Simulation summary

We ran AM05 on Mo2CuRh in Pmm2 and found that its volume of the conventional unit cell is 55.13 Å³ and its number of formula units Z is 1.

We ran SevenNet-0 (machine-learned potential) on Ti3Co3Ge2Si in P-6 and found that its volume of the conventional unit cell is 122.0 Å³ and its number of atoms in the cell is 9.

When ordered Cu2Sn0.5Ge0.5S3 in Cm is calculated with DFT-HSE06, the volume of the conventional unit cell (24 atoms) is 467.7 Å³ and the volume per atom is 19.49 Å³.

When Te4As3PI4 in P3m1 is calculated with PET-OMat-S+D3(BJ) (machine-learned potential), the volume of the conventional unit cell (12 atoms) is 373.1 Å³.

We ran DFT-r2SCAN on NiInO3 in Pnma and found that its volume of the conventional unit cell (Z = 4) is 201.0 Å³.

We ran DFT-r2SCAN on Sc6AgGa5 in Cmmm and found that its volume of the conventional unit cell is 453.8 Å³ and its number of atoms in the cell is 24.

We ran DFT (LDA) on cubic ZrO2 in Fm-3m and found that its volume of the conventional unit cell is 127.0 Å³, its number of formula units Z is 4 and its volume per atom is 10.58 Å³.

We ran DFT-PBE on alpha-CsCl in Pm-3m and found that its volume of the conventional unit cell is 74.04 Å³, its number of atoms in the cell is 2 and its volume per atom is 37.02 Å³.

We ran SevenNet-0 (machine-learned potential) on Ba2TiMnO6 in Fm-3m (remark: not the ground state) and found that its volume of the conventional unit cell is 511.9 Å³ and its number of formula units Z is 4.

We ran PET-OMat-S (machine-learned potential) on TaCo2B4 in Immm and found that its volume of the conventional unit cell is 119.1 Å³ and its number of atoms in the cell is 14.

We ran DFT-r2SCAN on LuAu3O6 in P3_121 and found that its volume of the conventional unit cell (30 atoms) is 412.8 Å³.

We ran DFT (LDA) on Sr2Ge3Al in P-6m2 and found that its volume of the conventional unit cell (6 atoms) is 143.9 Å³ and its volume per atom is 23.99 Å³.

When Co4Pd5PtNi2 in P1 is calculated with DFT-PBEsol, the volume of the conventional unit cell (12 atoms) is 153.6 Å³ and the volume per atom is 12.80 Å³.

We ran DFT-PBEsol on NiBeSi in P-3m1 and found that its volume of the conventional unit cell is 61.08 Å³ and its number of atoms in the cell is 6.

We ran DFT-r2SCAN on La2Pd2In in Immm and found that its volume of the conventional unit cell is 245.7 Å³ and its number of formula units Z is 2.

We ran DFT-PBEsol on ZrNbN2 in R-3m and found that its volume of the conventional unit cell (hexagonal axes, Z = 3) is 133.2 Å³.